DFT results

Calculations on simple cubic elemental tin with PBE yield a cell volume V (1 atom) of 29.23 Å³ and a volume per atom of 29.23 Å³.
With vdW-DF2, we obtain for α-tungsten monocarbide a volume of the unit cell (2 atoms) of 22.22 Å³.
Calculations on silicon dioxide [I-42d] with r²SCAN yield a unit cell volume (Z = 4) of 178.9 Å³.
Calculations on Ba2Sc2Te5 [Pnma] with r²SCAN yield a unit cell volume (Z = 4) of 1216 Å³.
With r2SCAN+rVV10, we obtain for In2TeS2 [Cc] a conventional cell volume (Z = 4) of 586.4 Å³ and a volume per atom of 29.32 Å³.
Calculations on NaLaAg2Zn2 [Cm] with PET-MAD-S 1.6 (machine-learned potential) yield a volume of the unit cell of 259.6 Å³ and a number of atoms in the cell of 12.
Calculations on KBaB5O9 [P2_1/c] with r²SCAN yield a volume of the conventional unit cell (Z = 4) of 797.4 Å³.
Calculations on Na3AgMo2O8 [R-3m] with r²SCAN yield a unit cell volume (hexagonal axes, 42 atoms) of 570.8 Å³.
Calculations on LuCuIn3 [I4mm] with PBEsol yield a volume of the conventional unit cell (Z = 2) of 217.5 Å³.
Calculations on Hf2TaNi [P4/mmm] with r²SCAN yield a unit cell volume (4 atoms) of 71.68 Å³.
Calculations on Pt5Au [P4/mmm] with r²SCAN yield a unit cell volume (6 atoms) of 93.89 Å³ and a volume per atom of 15.65 Å³.
With r²SCAN, we obtain for PtAl3 [Pnma] a unit-cell volume (16 atoms) of 260.5 Å³.
With r2SCAN+rVV10, we obtain for Fr4CdBi2 [R-3m] a unit cell volume (hexagonal axes) of 1224 Å³, a number of atoms in the cell of 21 and a volume per atom of 58.29 Å³.
Calculations on C8H7NO6 [P21/m] with r2SCAN+rVV10 yield a cell volume of 407.9 Å³, a number of formula units Z of 2 and a volume per atom of 9.270 Å³.
Calculations on Ra6PdTe3 [P-3m1] with r2SCAN+rVV10 yield a volume of the unit cell of 514.8 Å³ and a number of atoms in the cell of 10.
Calculations on MnFe3Si4 [R3] with MACE-MPA-0 (machine-learned potential) yield a volume of the conventional unit cell (hexagonal axes, 24 atoms) of 264.5 Å³ and a volume per atom of 11.02 Å³.
Calculations on Sr2AgMg [Amm2] with PET-OMAD-S (machine-learned potential) yield a unit cell volume (8 atoms) of 270.9 Å³.
Calculations on TlRuCrO6 [P312] with PBEsol (remark: doubtful) yield a unit cell volume (Z = 1) of 105.4 Å³.
Calculations on zinc dioxide [Pa-3] with HSE06 yield a cell volume V (Z = 4) of 116.6 Å³.
With HSE06, we obtain for Rb2AgNbO4 [I-42m] a unit cell volume (Z = 2) of 335.9 Å³ and a volume per atom of 20.99 Å³.
With LDA, we obtain for V6AgSe8 [R-3] a unit cell volume (hexagonal axes, 45 atoms) of 804.7 Å³.
Calculations on La2AgCd3 [P-6m2] with HSE06 yield a cell volume (Z = 1) of 158.1 Å³.
With r²SCAN, we obtain for CsLa4Al2Si8 [P-3m1] a unit cell volume of 361.6 Å³ and a number of formula units Z of 1.
With PBEsol, we obtain for half-Heusler ScPdSb [F-43m] a unit cell volume (Z = 4) of 249.3 Å³.
Calculations on ThZr2N4 [Pnma] with HSE06 yield a cell volume V (Z = 4) of 372.4 Å³.
Calculations on Mo2NiGa [F-43m] with r2SCAN+rVV10 yield a volume of the conventional unit cell (16 atoms) of 224.7 Å³.
Calculations on Pb3SSe2 [I4/mmm] with PET-OMat-S (machine-learned potential) yield a unit cell volume of 348.9 Å³, a number of formula units Z of 2 and a volume per atom of 29.07 Å³.
With r²SCAN, we obtain for ZrNiSi4 [R-3m] a volume of the conventional unit cell (hexagonal axes, Z = 3) of 281.1 Å³.
With PBEsol, we obtain for Fe5Co3Mn2 [P4/mmm] a cell volume of 108.5 Å³ and a number of formula units Z of 1.
With PBE, we obtain for W4CrMoN6 [P1] a unit cell volume (Z = 1) of 121.1 Å³.
With r²SCAN, we obtain for Ta3V2Ni [Cmmm] a unit cell volume (Z = 2) of 182.4 Å³ and a volume per atom of 15.20 Å³.
Calculations on RbMgFeF6 [Imma] with r2SCAN+U yield a unit cell volume (36 atoms) of 545.0 Å³.